First-principles data

Formula	Space group	System	Functional	Remark	Result
MoGaSr₂O₆	P2₁/c, no. 14	-	r²SCAN+U	-	electrons per atom (filled shells, O 2p) 5.1; band centre from the valence band top (filled shells, O 2p) -3.71 eV
YAG (Al₅Y₃O₁₂)	-	Cr_Al defect, site 16a at 0 0 0	r²SCAN with HSE06 band edges	-	unpaired electrons (charge +3) 0.00; unpaired electrons (charge +2) 1; unpaired electrons (charge +1) 2; unpaired electrons (charge 0) 3; unpaired electrons (charge -1) 4
Pt₄Pd₂Nb	C2/m, no. 12	-	r2SCAN meta-GGA	-	electrons per atom (filled shells, Nb 4d) 4.0; band centre from the Fermi level (filled shells, Nb 4d) -3.44 eV; electrons per atom (filled shells, Pd 4d) 9.2; band centre from the Fermi level (filled shells, Pd 4d) -3.35 eV; electrons per atom (filled shells, Pt 5d) 8.9; band centre from the Fermi level (filled shells, Pt 5d) -3.45 eV
L12 GaPu₃	-	-	r2SCAN meta-GGA	-	site moments (Pu) 5.39 μB; site moments (Ga) -0.24 μB
ordered Hg₀.₅Zn₀.₅Se	Pmc2₁, no. 26	on the lattice of HgCdSe2	DFT (PBEsol)	-	lowest optical phonon at the zone centre (negative if imaginary) 27.89 cm⁻¹
Tl₂BaSb	P4mm, no. 99	-	r²SCAN+rVV10	-	mean Bader basin volume (Ba) 29.1 Å³; mean Bader basin volume (Tl) 33.0 Å³; mean Bader basin volume (Sb) 41.6 Å³
VAu3	Pm-3m	spins tetrahedral	r2SCAN meta-GGA	-	theoretical band gap 0.00 eV
beta-Mo₂NdRbO₈	-	Oᵢ defect	r²SCAN with HSE06 band edges	-	zero phonon line (hole capture at charge -2) 2.82 eV; relaxation energy (hole capture at charge -2) 1.14 eV; mean phonon energy (hole capture at charge -2) 42 meV; lower bound on the Huang Rhys factor (hole capture at charge -2) 27.3; classical barrier to nonradiative capture (hole capture at charge -2) 0.62 eV; emission peak if radiative (hole capture at charge -2) 1.68 eV
Nb₄TaTi₃	Immm, no. 71	-	r2SCAN meta-GGA	metallic, and in good metals electrons carry most of the heat	bulk over shear modulus 5.54; longitudinal sound speed 4.73 km/s; transverse sound speed 1.80 km/s; mean sound speed 2.04 km/s; Debye temperature 233 K; minimum lattice thermal conductivity 0.68 W/(m K)
Ra2YCo3O7	P2/m	-	r²SCAN+U	-	net spin moment (with spin-orbit coupling) 2.42 μB per formula unit
ordered Ga₀.₅Al₀.₅Sb	R3m, no. 160	C_Sb defect, site 3a at 0 0 0.12	HSE06 hybrid DFT	-	transition level above valence band (0/-1) 0.03 eV; transition level below conduction band (0/-1) 1.02 eV
C₁₆H₁₆N₂O₂S₂	C2/c, no. 15	-	r²SCAN+rVV10	-	hole mass (at 2° from [10−1]) 4.3 m_e
PtSrBa	F4̄3m, no. 216	Au_Pt defect, 1 in 8	WC	doubtful: it includes the strain energy of another functional's geometry	substitution energy 0.33 eV
BiLuSrRaO₆	Pc, no. 7	-	r2SCAN meta-GGA	-	electrons per atom (filled shells, Bi 6p) 1.1; band centre from the valence band top (filled shells, Bi 6p) -3.80 eV; electrons per atom (filled shells, O 2p) 5.1; band centre from the valence band top (filled shells, O 2p) -1.57 eV
ordered Cd₀.₇₅Zn₀.₂₅S	R3̄m, no. 166	at 12 GPa	HSE06 hybrid DFT	-	theoretical smallest direct gap 1.135 eV; median energy of the optical transitions 6.067 eV
Sc₄O₅F₂	I4cm, no. 108	-	r2SCAN meta-GGA	-	formation energy -3.92 eV per atom